Computed values

CoNi₈ [I4/mmm]
functional: GGA-PBEsol
total spin moment: 6.73 μB per formula unit

AgScTe₂ [R3̄m]
functional: r²SCAN
total spin moment: 0.00 μB per formula unit